Calculated properties

At the DFT-r2SCAN level, Pb2ScTaO6 in P4/mmm, tetragonal shows a unit cell volume of 134.9 Å³ and a number of formula units Z of 1.
According to PET-OMat-S+D3(BJ) (machine-learned potential), MgHgZn2Te3Se in Cm, monoclinic has a unit cell volume of 470.5 Å³ and a number of atoms in the cell of 16.
According to DFT-PBEsol, Sr3PSb in Pmmn, orthorhombic has a unit cell volume of 332.8 Å³ and a number of atoms in the cell of 10.
According to r²SCAN+rVV10, NiTi2Te5 in P2_1/m, monoclinic has a unit cell volume (Z = 2) of 412.3 Å³.
At the DFT-r2SCAN level, Al3C in P-3m1, trigonal shows a unit cell volume (Z = 1) of 53.48 Å³.
At the DFT-PBEsol level, Fe7Au9 in I4/mmm, tetragonal (remark: not the ground state) shows a unit cell volume of 482.3 Å³ and a number of atoms in the cell of 32.
According to vdW-DF3-opt2, CuMg3Zn2 in Amm2 has a unit cell volume of 210.0 Å³ and a number of atoms in the cell of 12.
According to DFT-HSE06, Y3SiC in Pm-3m, cubic has a unit cell volume of 109.7 Å³ and a number of formula units Z of 1.
At the MACE-MPA-0 (machine-learned potential) level, GaAlBAs3 in C222_1, orthorhombic shows a unit cell volume (Z = 4) of 482.6 Å³.
At the DFT-r2SCAN level, Hf7OsO16 in Fm-3m, cubic shows a unit cell volume of 1020 Å³ and a number of atoms in the cell of 96.
According to r²SCAN+D3(BJ), BiSbSeTe2 in Cm, monoclinic has a unit cell volume of 640.5 Å³ and a number of atoms in the cell of 20.
According to DFT-r2SCAN, Cs2AgVS4 in Fddd, orthorhombic has a unit cell volume (64 atoms) of 1996 Å³.
At the r²SCAN+rVV10 level, LiMgPtSn in F-43m, cubic shows a unit cell volume of 264.2 Å³ and a number of atoms in the cell of 16.
At the DFT-PBEsol level, ZrMoN2 in P-6m2, hexagonal shows a unit cell volume of 43.59 Å³ and a number of atoms in the cell of 4.
According to DFT-r2SCAN, Ba4RhAu in P21/c has a unit cell volume of 537.4 Å³ and a number of formula units Z of 2.
At the DFT-r2SCAN level, Co2Pt3Zn in P4/mmm, tetragonal shows a unit cell volume (Z = 1) of 81.90 Å³.
At the r²SCAN+D3(BJ) level, V2SnWS8 in Pmm2, orthorhombic shows a unit cell volume of 226.4 Å³, a number of atoms in the cell of 12 and a volume per atom of 18.86 Å³.
At the DFT-PBE level, Yb2Pt in Pa-3, cubic shows a unit cell volume (Z = 4) of 340.8 Å³.
At the DFT-r2SCAN level, NaInSn2 in P2_12_12_1, orthorhombic shows a unit cell volume of 480.2 Å³ and a number of atoms in the cell of 16.
According to MACE-MPA-0 (machine-learned potential), Zr2MoWSi8 in C222, orthorhombic has a unit cell volume (24 atoms) of 359.8 Å³.
According to DFT-r2SCAN, Sc6Pd5Ge in P2/m, monoclinic has a unit cell volume of 216.4 Å³, a number of formula units Z of 1 and a volume per atom of 18.03 Å³.
According to vdW-DF-cx, Zr6GaAl in P-6m2 has a unit cell volume of 162.2 Å³ and a number of formula units Z of 1.
At the DFT-PBEsol level, VFe2Al in Fm-3m, cubic shows a unit cell volume (16 atoms) of 179.4 Å³ and a volume per atom of 11.21 Å³.
At the DFT-PBEsol level, Ta10CoIr in C2/m, monoclinic (remark: doubtful: it relaxed to a cell whose proportions differ from the given one's by over 8%) shows a unit cell volume (Z = 2) of 399.4 Å³.